Calculated properties

crystal  space group  system  functional  remark  result
(010)-oriented Cu$_2$HgSiS$_4$ surface  Pmn2$_1$  terminated by 2 S over 2 Cu  DFT (r2SCAN)  -  calculated surface bandgap E$_g$ 0.74 eV
HfRhGa  Pnma  -  r²SCAN+rVV10  -  formation energy per atom -0.84 eV atom⁻¹
Y$_2$Cu$_2$In  P4/mbm  -  DFT (r2SCAN)  -  Δa/a (%) per 1% ΔV/V 0.29; Δc/c (%) per 1% ΔV/V 0.43
Zr$_2$CrNiIr$_2$Al$_2$  P$\bar{4}$m2  -  DFT (r2SCAN)  -  L* 74; color coordinate a* 2; CIELAB b* 2; C* 3
MgZn4O5  P3m1  -  r²SCAN+rVV10  -  volume 11.7 Å3/atom
HfWTi$_3$C$_5$  R3m  neutral Ti-on-Hf antisite defect, 40-atom cell  DFT (r2SCAN)  -  average DOS within approximately ±0.4 eV of the Fermi level 0.233 states/eV per atom
Li3H3I2ClBr3  Cm  +0.5% biaxial strain in the (001) plane  r²SCAN+D3(BJ)-ATM  -  average electronic part of the relative permittivity 2.797; mean long-wavelength refractive index 1.673
Y2GeSe4  Fd-3m  -  r²SCAN+rVV10  -  average vibrational frequency of the yttrium atoms 137 cm^-1; average vibrational frequency of the germanium atoms 130 cm^-1; average vibrational frequency of the selenium atoms 126 cm^-1
monoclinic aluminum niobate  C2/m  -  DFT (r2SCAN)  -  thermal expansion contribution to the band gap temperature coefficient at 300 K -0.02 meV/K; lattice expansion contribution to the zero-point renormalization of the band gap -10 meV; ΔE$_g$(300 K) from thermal expansion (incl. zero-point) -13 meV
RaRhCuH$_6$  P6$_3$/m  -  DFT (r2SCAN)  -  calculated E$_{gap}$ 1.20 eV
Sc$_2$HfAl$_9$  P4/mmm  -  DFT (r2SCAN)  -  resistivity at 300 K with current parallel to a 9.3 uOhm cm; c-axis resistivity at 300 K 9.5 uOhm cm
crystalline Al3Ta on amorphous HfO2 with 4.5 O/nm² between them  -  -  DFT (r2SCAN)  a learned potential made the glass  vacuum work function of the electrode cleaved from the insulator 4.570 eV; unrelaxed work of separation 2.672 J/m^2
CdSiAsN  I212121  -  PET-OMat-S (machine-learned potential)  doubtful: the cell and its end members may not have kept one structure  CdSiAs$_2$–CdSiN$_2$ mixing energy (I$\bar{4}$2d endmembers as reference) 165.9 meV per atom
BaCr$_6$S$_8$  R$\bar{3}$  -  DFT (r2SCAN)  -  single-crystal elastic constant C11 91.8 GPa; single-crystal elastic constant C12 24.8 GPa; single-crystal elastic constant C13 34.4 GPa; single-crystal elastic constant C33 147 GPa; single-crystal elastic constant C44 27.8 GPa; single-crystal elastic constant C14 4.7 GPa
LaSc$_5$Zn$_4$  -  thin (101)-oriented layer, about 10 Å thick (on the ordered crystal's own axes), with Hf for the outermost Sc  hybrid DFT (HSE06)  -  work function 3.70 eV
(ZnO)$_{0.636}$(In$_2$O$_3$)$_{0.136}$(SiO$_2$)$_{0.227}$ glass  -  -  r²SCAN+rVV10  a learned potential made the glass  Cahill minimum lattice thermal conductivity at 300 K 0.93 W/m·K; high-temperature limit of the Cahill-Pohl minimum thermal conductivity 1.0 W/m·K; longitudinal sound velocity 5.10 km/s; transverse acoustic velocity 2.48 km/s
SrCaPt$_3$Zn  R3m  -0.75% uniaxial strain along [1-100]  DFT (r2SCAN)  -  volume 19.0 Å3/atom
Cu$_2$RuO$_5$  C2/c  -  DFT (r2SCAN)  -  calculated E$_{gap}$ 0.00 eV
W$_2$VMo  Fm$\bar{3}$m  -  hybrid DFT (HSE06)  -  lowest optical phonon frequency at Γ (imaginary shown as negative) 172.0 cm^-1
W$_2$MoTe$_2$S$_4$  P$\bar{6}$m2  -  r²SCAN+rVV10 shifted to the HSE06 gap  -  calculated absorption onset energy minus bandgap 1.02 eV; direct absorption onset at α = 10 μm⁻¹ 1.29 eV; direct absorption coefficient at 589 nm 19 per μm; ideal PCE at 0.5 μm absorber thickness (direct transitions only) 0.4 %
WMoB2  I41md  -  DFT (r2SCAN)  -  bare plasma frequency ω$_{pl}$ 5.65 eV; r.m.s. Fermi speed 6.51 ×10⁵ m/s; bulk resistivity × electron mean free path 10.6 ×10⁻¹⁶ Ω m²; min. plasma freq. 4.83 eV; largest principal value of ω$_p$ 6.02 eV; ρλ product along the best axis 9.40 ×10⁻¹⁶ Ω m²
Mo2WRu3Ni6  C2/m  -  vdW-DF  -  calculated E$_{gap}$ 0.00 eV
AgPdAl$_2$  Fm$\bar{3}$m  -  SevenNet-l3i5 (machine-learned potential)  -  C$_{11}$ 126.5 GPa; C$_{12}$ 134.3 GPa; C$_{44}$ 30.52 GPa
rutile germanium dioxide  -  N-H pair (N$_{\mathrm{O}}$–H$_{\mathrm{i}}$)  hybrid DFT (HSE06)  N_O–H_i(+4) may not be converged  total magnetic moment in charge state +4 0 μ_B
ZrRhNiCu  Pmmm  +4.5% uniaxial strain along [001], other dimensions held  hybrid DFT (HSE06)  -  lowest optical phonon frequency at Γ (imaginary shown as negative) 128.2 cm^-1
Sc$_2$GaN$_3$  Cmc2$_1$  -  DFT (r2SCAN)  -  bulk modulus 161 GPa
Na$_2$AmCl$_6$  P4$_2$/mnm  -  r²SCAN+rVV10  -  formation energy per atom -2.01 eV atom⁻¹
Ba3Nb2S7  I4/mmm  Ta substituting for Nb, 1 in 4  DFT (r2SCAN)  -  average DOS within approximately ±0.4 eV of the Fermi level 0.258 states/eV per atom
CaFeScO$_4$  P2$_1$/c  -  r²SCAN+U  -  volume 11.2 Å3/atom
C$_{13}$H$_{19}$NO$_6$  P2$_1$  -  r²SCAN+rVV10  -  C 2p orbital occupancy per atom 2.7; mean energy of the filled carbon 2p states measured from the valence band edge -4.66 eV; H 1s orbital occupancy per atom 0.7; mean energy of the filled hydrogen 1s states measured from the valence band edge -4.82 eV; O 2p orbital occupancy per atom 4.5; mean energy of the filled oxygen 2p states measured from the valence band edge -3.35 eV
ErBi2O4I  P4/mmm  -  DFT (r2SCAN)  -  electron effective mass for density of states calculations 0.25 m0; effective conduction band density of states (300 K) 3.2e+18 cm^-3; CB1–CB2 separation 1.73 eV; hole mass 0.74 m0; DOS effective mass m*$_{DOS}$ (holes) 3.3 m0; valence band effective density of states N$_v$ at 300 K 1.5e+20 cm^-3
tetragonal HgCdTe$_2$(100) [zincblende (110)]/tetragonal InGaSb$_2$(100) [zincblende (110)], lattice match 3  -  -  r²SCAN+rVV10 with HSE06 band edges  not checked against measurements  ΔE$_v$ (HgCdTe$_2$ relative to InGaSb$_2$) -0.57 eV; ΔE$_c$ (HgCdTe$_2$ relative to InGaSb$_2$) -0.25 eV